Cu2CdSiTe2S2 in C2 (at 300 K) was studied in r²SCAN, where its median mean free path (MFP) of heat-conducting phonons equals 130 nm, its median speed of heat-carrying phonons equals 2.3 km/s and its median relaxation time τ of the heat carriers equals 47 ps.